Simulation summary

ScTiAg [P4/nmm]
functional: LDA
volume of the unit cell: 106.9 Å³
number of formula units Z: 2